{"formula": "P212121 BaSiO3(001) on P42/mnm SnO2(100), fit 2", "xc": "r²SCAN+rVV10", "work of separation [J/m²]": 1.11, "shortest distance across [Å]": 2.10, "interface dipole [eV]": -3.54}
{"formula": "Fm-3m TaC(100) on Pm-3m LuPd(100)", "xc": "r²SCAN+rVV10", "work of separation [J/m²]": 2.78, "shortest distance across [Å]": 2.44, "contact potential [eV]": -0.04}
{"formula": "Ag (111)/orthorhombic perovskite-type LaGaO3 (120)", "xc": "r²SCAN+rVV10", "remark": "this method failed a lab check: a work of adhesion's change between two substrates", "work of separation [J/m²]": 0.790, "work of adhesion (at most twice the metal's surface energy) [J/m²]": 0.788, "contact angle [degrees]": 111}
{"formula": "Cr2AlC (10-10)/WSi2 (101) interface", "xc": "r²SCAN+rVV10", "work of separation [J/m²]": 2.13, "shortest distance across [Å]": 2.30, "contact potential [eV]": -0.73}
{"formula": "TaRu (101)/HfW2 (110) interface", "xc": "r²SCAN+rVV10", "work of separation [J/m²]": 5.15, "shortest distance across [Å]": 2.61, "contact potential [eV]": 0.385}
{"formula": "Cu3PSe4 (010)/CdF2 (111) interface", "xc": "r²SCAN+rVV10", "work of separation [J/m²]": 0.529, "shortest distance across [Å]": 2.17, "interface dipole [eV]": 0.0397}
{"formula": "Mo (110)/fluorite-type CeO2 (111)", "xc": "r²SCAN+rVV10", "remark": "this method failed a lab check: a work of adhesion's change between two substrates", "work of separation [J/m²]": 2.50, "work of adhesion (at most twice the metal's surface energy) [J/m²]": 2.50, "contact angle [degrees]": 105}
{"formula": "WP2 (111)/Ba3As14 (010) interface", "xc": "r²SCAN+rVV10", "remark": "this method failed a lab check: work of separation", "work of separation [J/m²]": 1.00}
{"formula": "InSb (110)/PbTe (110) interface, fit 2", "xc": "r²SCAN+rVV10", "work of separation [J/m²]": 0.797, "shortest distance across [Å]": 2.91, "interface dipole [eV]": 0.210}
{"formula": "Sb2Te3 (0001)/BaMg2As2 (0001) interface", "xc": "r²SCAN+rVV10", "work of separation [J/m²]": 0.53, "shortest distance across [Å]": 2.92, "interface dipole [eV]": 0.58}
{"formula": "F-43m ZnSe(110) on Pmc21 AlGaN2(100) [wurtzite (11-20)]", "xc": "r²SCAN+rVV10", "work of separation [J/m²]": 0.780, "shortest distance across [Å]": 2.02, "interface dipole [eV]": 0.131}
{"formula": "c-BN (110)/As2Se3 (010) interface", "xc": "r²SCAN+rVV10", "work of separation [J/m²]": 0.33, "shortest distance across [Å]": 2.94, "interface dipole [eV]": 0.26}